{"formula": "TlEr2Cu3S5", "sg": "#63", "xc": "HSE06", "remark": "4f levels left out", "calculated smallest direct band-gap energy Eg,dir [eV]": 2.61, "calculated energy gap including spin-orbit interaction [eV]": 2.21, "calculated lowest direct bandgap including spin-orbit interaction [eV]": 2.59}
{"formula": "NiTiAl2", "sg": "#156", "xc": "PBEsol", "bulk modulus B0 [GPa]": 117}
{"formula": "Tm2CuO4", "sg": "#139", "xc": "r²SCAN+U", "shear modulus μ [GPa]": 69, "E [GPa]": 183}
{"formula": "Au4CdHgBr8", "sg": "Amm2", "xc": "r²SCAN", "CBM effective mass [m_e]": 0.53}
{"formula": "LaYCuGa", "sg": "F-43m", "xc": "r²SCAN", "unscreened Drude plasma frequency ħω_p [eV]": 2.36, "lowest plasmon frequency [eV]": 12.33, "−Re(ε)/Im(ε) at a wavelength of 633 nm": 0.07, "solar absorptance at zero transmittance [%]": 44, "luminous transmittance of a 10 nm thick film [%]": 26, "mean ε2 over 800–2500 nm (interband only, no Drude term)": 39}
{"formula": "Al5O3N3", "sg": "Pmm2", "xc": "r²SCAN shifted to the HSE06 gap", "E_onset (direct absorption, α = 1/μm) [eV]": 5.74, "calculated absorption edge offset above Eg [eV]": 0.70, "E_onset (direct absorption, α = 10/μm) [eV]": 6.53, "589 nm absorption coefficient due to k-conserving transitions [per μm]": 0.00, "ideal solar cell efficiency for a 0.5 μm thick absorber with direct absorption only [%]": 0.0}
{"formula": "Hf4PtAg", "sg": "#123", "xc": "r²SCAN", "unscreened plasma frequency [eV]": 3.87, "Fermi-surface rms average of vF [×10⁵ m/s]": 4.60, "interconnect figure of merit ρλ [×10⁻¹⁶ Ω m²]": 16.3, "smallest principal plasma frequency [eV]": 2.65, "maximum plasma frequency [eV]": 4.36, "resistivity scaling figure of merit ρλ for the best axis [×10⁻¹⁶ Ω m²]": 13.0}
{"formula": "AuBO3", "sg": "#14", "xc": "r²SCAN+rVV10", "formation energy relative to the convex hull [meV per atom]": 87, "atomization energy per atom [eV/atom]": 5.02, "density [g/cm³]": 7.33, "DFT+SOC formation energy [eV/atom]": -1.307}
{"formula": "AgIn3As2S2", "sg": "#115", "case": "at 600 K", "xc": "r²SCAN+rVV10", "lattice thermal conductivity [W/m·K]": 0.75, "κL (isotopically pure) [W/m·K]": 0.75, "lattice thermal conductivity of a polycrystal with 100 nm grains [W/m·K]": 0.68, "phonon thermal diffusivity Dph [mm²/s]": 0.48, "CV [MJ/(m³ K)]": 1.56, "heat-capacity-weighted anharmonic linewidth (% of frequency)": 7.5}
{"formula": "WC(10-10) deposited on Ba3In2O6(001)", "xc": "r²SCAN+rVV10 with HSE06 band edges", "remark": "this method failed a lab check: a barrier's change between two metals on one substrate", "barrier height ΦBn [eV]": 0.179, "barrier height ΦBp [eV]": 1.94}
{"formula": "Fe7CoB4", "sg": "#38", "case": "neutral Co antisite on the Fe site (site 5 of 5), 36-atom cell", "xc": "r²SCAN", "electronic DOS in a window of about ±0.4 eV centered on the Fermi energy [states/eV per atom]": 0.499, "spin polarization near the Fermi level [%]": -48.65, "total spin magnetic moment of the cell [μ_B]": 51.88, "largest atomic spin magnetic moment [μ_B]": 2.654}
{"formula": "CaPtP2", "sg": "#10", "xc": "r²SCAN", "3d-projected local density of states at the Fermi level per eV per calcium atom": 0.072, "5d-projected local density of states at the Fermi level per eV per platinum atom": 0.034, "3p-projected local density of states at the Fermi level per eV per phosphorus atom": 0.056}
{"formula": "NdMoN3", "sg": "#33", "xc": "r²SCAN", "formation enthalpy [eV/atom]": -1.04}
{"formula": "Sr5OSe4", "sg": "#79", "xc": "r²SCAN+rVV10", "r.m.s. amplitude of thermal vibration of Sr along the c-axis at T = 298 K [Å]": 0.101, "root-mean-square displacement of strontium perpendicular to the c axis at 298 K [Å]": 0.109, "r.m.s. amplitude of thermal vibration of O along the c-axis at T = 298 K [Å]": 0.112, "root-mean-square displacement of oxygen perpendicular to the c axis at 298 K [Å]": 0.141, "r.m.s. amplitude of thermal vibration of Se along the c-axis at T = 298 K [Å]": 0.097, "root-mean-square displacement of selenium perpendicular to the c axis at 298 K [Å]": 0.095}
{"formula": "Ba3Ga2Sb4", "sg": "C2/m", "case": "electrons", "xc": "r²SCAN+SOC", "remark": "The undoped crystal's own electrons and holes change the coefficient by 10 μV/K or more up to 10²⁰ per cm³ at 300 K, up to 10²⁰ at 600 K and up to 10²¹ at 900 K, and the second set's often at heavier doping and lower temperature too. Those values, of which some even have their sign reversed, hang on the overlap, and on giving electrons and holes the same relaxation time. r2SCAN can close a real gap. HSE06 gives these bands no gap", "max. power factor/τ (T = 300 K) [×10¹⁰ W/(m K² s)]": 0.67, "max. power factor/τ (T = 600 K) [×10¹⁰ W/(m K² s)]": 2.0, "max. power factor/τ (T = 900 K) [×10¹⁰ W/(m K² s)]": 2.8}
{"formula": "Ti2FeGa2", "sg": "#141", "xc": "r²SCAN", "interband part of Im ε(ω) at a photon energy of 3 eV": 19, "interband part of Im ε(ω) at a photon energy of 5 eV": 8.6}
{"formula": "Ag6InGa8", "sg": "#148", "case": "neutral vacancy on the Ga sublattice (9-fold site), 30-atom cell", "xc": "r²SCAN", "electronic DOS in a window of about ±0.4 eV centered on the Fermi energy [states/eV per atom]": 0.293}
{"formula": "CoSnF4", "sg": "#2", "xc": "r²SCAN+U", "elastic constant C44 [GPa]": 28.4, "elastic constant C55 [GPa]": 35.8, "elastic constant C66 [GPa]": 31.2, "elastic constant C14 [GPa]": -3.9, "elastic constant C15 [GPa]": 9.0, "elastic constant C16 [GPa]": -4.6}
{"formula": "Zr6C2N", "sg": "P42/mnm", "case": "(110) surface, 7.7 Å film", "xc": "PBEsol", "electronic DOS in a window of about ±0.2 eV centered on the Fermi energy [states/eV per atom]": 0.860}
{"formula": "ordered Mg0.8Zn0.2", "sg": "#87", "xc": "r²SCAN", "elastic constant C16 [GPa]": 15.9}
{"formula": "CsSrPO4", "sg": "#11", "xc": "r²SCAN", "formation enthalpy [eV/atom]": -2.85}
{"formula": "Ca2CdSO6", "sg": "#148", "xc": "PBEsol", "CBM effective mass [m_e]": 0.51}
{"formula": "CsRb2CuO2", "sg": "#139", "xc": "r²SCAN+rVV10", "formation energy relative to the convex hull [meV per atom]": 35, "atomization energy per atom [eV/atom]": 3.19, "density [g/cm³]": 4.47}
{"formula": "SrAl12O19", "sg": "P63/mmc", "xc": "r²SCAN", "formation enthalpy [eV/atom]": -3.32}
{"formula": "BiMn2Cl8", "sg": "P-1", "xc": "HSE06", "calculated bandgap energy [eV]": 0.44}
{"formula": "ordered Ga0.5Al1.5O3", "sg": "#2", "case": "interstitial O", "xc": "r²SCAN with HSE06 band edges", "remark": "further charges may be stable", "zero-phonon energy for hole capture at a centre of charge -1 [eV]": 3.05, "Franck–Condon shift for hole capture at charge -1 [eV]": 1.85, "mean phonon energy of the q → q + 1 hole-capture transition with q = -1 [meV]": 53, "S (Huang–Rhys, lower bound) for h⁺ capture at q = -1": 34.9, "classical activation barrier to radiationless hole capture at a centre of charge -1 [eV]": 0.19, "photoluminescence peak energy for radiative recombination of a valence-band hole with the defect in charge state -1 [eV]": 1.20}
{"formula": "Ir6Sn5B2", "sg": "#189", "xc": "r²SCAN", "D(EF) [per eV per atom]": 0.19}
{"formula": "NiV2Te6", "sg": "#12", "xc": "r²SCAN+rVV10", "shear modulus μ [GPa]": 15.1, "E [GPa]": 39.5, "Poisson's ratio σ": 0.31, "density [g/cm³]": 6.80, "bulk modulus of elasticity [GPa]": 30.9, "AU": 2.2}
{"formula": "SrPtGe3", "sg": "#107", "xc": "r²SCAN", "ΔSC [meV]": 0.073, "λL [nm]": 50, "coherence length ξ [nm]": 1600, "electronic heat capacity coefficient renormalised by electron-phonon coupling [mJ/(K² mol of formula units)]": 4.9, "total DOS at the Fermi level (both spins) [per eV per atom]": 0.29, "plasma frequency [eV]": 4.8}
{"formula": "Sc2Zn3Ga3", "sg": "#47", "xc": "r²SCAN", "unscreened plasma frequency [eV]": 5.58, "Fermi-surface rms average of vF [×10⁵ m/s]": 7.14, "interconnect figure of merit ρλ [×10⁻¹⁶ Ω m²]": 12.2, "smallest principal plasma frequency [eV]": 5.42, "maximum plasma frequency [eV]": 5.66, "resistivity scaling figure of merit ρλ for the best axis [×10⁻¹⁶ Ω m²]": 11.5}
{"formula": "Ba3La4O9", "sg": "#146", "case": "holes", "xc": "HSE06+SOC", "max. power factor/τ (T = 300 K) [×10¹⁰ W/(m K² s)]": 10, "max. power factor/τ (T = 600 K) [×10¹⁰ W/(m K² s)]": 13}
{"formula": "La8Ru2C", "sg": "C2/m", "xc": "r²SCAN", "D(EF) [per eV per atom]": 0.93}